Crystal; Symmetry; Method; Result
ScPd6Ge; Amm2, #38; r2SCAN; mean atomic volume 15.3 Å³/atom
Zr3Pd2Zn7; R-3m, #166; r2SCAN; "mean Bader charge on zirconium atoms 1.29 e; mean Bader charge on palladium atoms -0.87 e; mean Bader charge on zinc atoms -0.30 e"